First-principles data

1. RhSSe2Y4 [P2/m]: r²SCAN E_above_hull 30 meV/atom, cohesive energy (E_coh) 5.52 eV/atom, DOS at EF 0.62 per eV per atom, Sommerfeld parameter γ from the bare DOS at EF 11.76 mJ/(mol K²), ρ_calc 5.72 g/cc
2. VGe2 [I4/mmm]: r²SCAN E_above_hull 144 meV/atom, cohesive energy (E_coh) 4.22 eV/atom, DOS at EF 0.40 per eV per atom, Sommerfeld parameter γ from the bare DOS at EF 2.85 mJ/(mol K²), ρ_calc 7.50 g/cc